{"compound": "Sc2SbTe5", "space_group": "No. 10", "method": "r²SCAN+rVV10", "magnetic moment per atom [μB per atom]": 0.00}
{"compound": "C15 TaV2", "space_group": "No. 227", "system": "-1% uniaxial strain along [110]", "method": "mBEEF", "DOS within ~0.2 eV of EF [states/eV per atom]": 1.429, "ΔE vs. the undeformed cell [meV atom⁻¹]": 0.298, "uniaxial stress (+ tensile, − compressive) [GPa]": -1.076}
{"compound": "SrAl4Sb2O12", "space_group": "No. 87", "system": "hole carriers", "method": "r²SCAN + SOC", "Seebeck coefficient at 900 K and a carrier concentration of 1e+18 cm⁻³ [μV K⁻¹]": 706, "Seebeck coefficient at 900 K and a carrier concentration of 1e+19 cm⁻³ [μV K⁻¹]": 507, "Seebeck coefficient at 900 K and a carrier concentration of 1e+20 cm⁻³ [μV K⁻¹]": 310, "Seebeck coefficient at 900 K and a carrier concentration of 1e+21 cm⁻³ [μV K⁻¹]": 124}
{"compound": "In3NSb2", "space_group": "No. 119", "method": "TM", "DOS within ~0.2 eV of EF [states/eV per atom]": 0.271}
{"compound": "SrMgPd2Si2", "space_group": "No. 164", "method": "r2SCAN", "density of states at the Fermi level [per eV per atom]": 0.39}
{"compound": "In substituting for Ge or Si at the Si0.5Ge0.5/Si(111) heterointerface", "system": "0.65×10¹⁴ per cm²", "method": "r2SCAN", "remark": "the alloy is an ordered stand-in", "interfacial segregation energy (Si bulk reference) [eV]": -0.18, "dopant energy at the interface relative to that in bulk Si0.5Ge0.5 [eV]": 0.06}
{"compound": "cubic Ca2Ge", "method": "r2SCAN", "computed minimum direct band gap [eV]": 0.82}
{"compound": "AgScS2O8", "space_group": "C2/m", "method": "r²SCAN0", "computed E_gap [eV]": 6.29}
{"compound": "CaBiS2Cl", "space_group": "No. 12", "method": "r²SCAN+rVV10", "computed E_gap [eV]": 2.36}
{"compound": "C20H20MnN6O10", "space_group": "No. 2", "method": "r²SCAN+rVV10 shifted to the HSE06 gap", "RI (long-wavelength limit)": 1.79, "electronic part of the relative permittivity (εel)": 3.21, "real refractive index (589 nm)": 1.49, "long-wavelength Δn": 0.410, "optical anisotropy Δn (589 nm)": 0.630, "direct optical absorption onset E_onset at 1 μm⁻¹ [eV]": 1.79}
{"compound": "ScPdP", "space_group": "Pnma", "method": "r2SCAN", "atomic volume [Å3/atom]": 15.8}
{"compound": "ReSi18N30H11", "space_group": "No. 1", "system": "start: r²SCAN", "method": "GW (G0W0@r²SCAN)", "computed E_gap [eV]": 2.82}
{"compound": "kurgantaite (SrCaB5O9Cl·H2O)", "method": "r2SCAN", "band gap pressure coefficient [meV/GPa]": 67.8, "computed slope of Eg versus the natural logarithm of volume [eV]": -5.57, "computed hydrostatic deformation potential of the lowest direct gap (dE/d ln V) [eV]": -5.35, "bulk modulus B [GPa]": 82.1}
{"compound": "Cs3IrO4", "space_group": "No. 62", "system": "double counting: following, bands: r2scan, kelvin: 600", "method": "r²SCAN+DMFT at 600 K", "smaller of the magnetic-ion shares of the valence and conduction band edge states in DMFT, taken as 0 when no gap exists or a wide band sets it [%]": 0.00}
{"compound": "Mo3CrAl2C2", "space_group": "P3m1", "system": "+2.25% shear strain between [1-100] and [11-20]", "method": "WC", "DOS within ~0.2 eV of EF [states/eV per atom]": 0.669}
{"compound": "Na2CrSiO4(CO3)", "space_group": "No. 11", "method": "r²SCAN+U", "n-type DOS effective mass [m_e]": 10, "effective density of states in the conduction band at 300 K [per cm³]": 8e+20, "energy of the next same-spin conduction band above the lowest conduction band [eV]": 0.00, "separation between the spin-up and spin-down conduction band minima [eV]": 1.75, "hole effective mass [m_e]": 4.0, "valence-band density-of-states effective mass [m_e]": 3.0}
{"compound": "Ta4W3Pd", "space_group": "No. 47", "method": "r2SCAN", "atomic volume [Å3/atom]": 16.7}
{"compound": "Y2CuAl", "space_group": "No. 123", "method": "rSCAN", "DOS within ~0.2 eV of EF [states/eV per atom]": 0.657, "average Fermi velocity [10⁵ m/s]": 3.660}
{"compound": "rhombohedral MoS2(0001)/hexagonal K3Bi(0001)", "method": "r²SCAN+rVV10 with HSE06 band edges", "VBO (MoS2 relative to K3Bi) [eV]": -0.95}
{"compound": "Mg2(O2)F5", "space_group": "No. 65", "method": "r2SCAN", "average Bader volume of Mg [Å^3]": 4.5, "average Bader volume of O [Å^3]": 9.8, "average Bader volume of F [Å^3]": 14.0}
{"compound": "CaZn3(CO3)4", "space_group": "No. 155", "method": "r2SCAN", "K0 [GPa]": 122}
{"compound": "PdO2", "space_group": "No. 58", "method": "r²SCAN + SOC", "remark": "The undoped crystal's own electrons and holes change the coefficient by 10 μV/K or more up to 10²⁰ per cm³ at 600 K and up to 10²¹ at 900 K, and the second set's often at heavier doping and lower temperature too. Those values, of which some even have their sign reversed, hang on the gap, and on giving electrons and holes the same relaxation time. r2SCAN usually makes a gap too narrow. HSE06 gives these bands a gap of 1.41 eV", "undoped electrical conductivity over relaxation time along the c axis at 300 K [×10¹⁸ per Ω m s]": 0.00086, "undoped electrical conductivity over relaxation time along the c axis at 600 K [×10¹⁸ per Ω m s]": 0.22, "undoped electrical conductivity over relaxation time along the c axis at 900 K [×10¹⁸ per Ω m s]": 2.0}
{"compound": "SrZnSi", "space_group": "No. 12", "method": "r2SCAN", "Vzz at the Sr nucleus [×10²¹ V/m²]": 3.95, "electric field gradient asymmetry η at the strontium nucleus": 0.10, "absolute value of the nuclear quadrupole coupling constant of strontium [MHz]": 29.1, "position of the highest-frequency peak in the strontium NQR spectrum [MHz]": 4.85, "Vzz at the Zn nucleus [×10²¹ V/m²]": -2.17, "electric field gradient asymmetry η at the zinc nucleus": 0.66}
{"compound": "W3Te2Se4", "space_group": "No. 187", "method": "r²SCAN+rVV10", "band gap pressure coefficient [meV/GPa]": 53.9, "computed slope of Eg versus the natural logarithm of volume [eV]": -1.81, "computed hydrostatic deformation potential of the lowest direct gap (dE/d ln V) [eV]": -1.81, "bulk modulus B [GPa]": 33.6}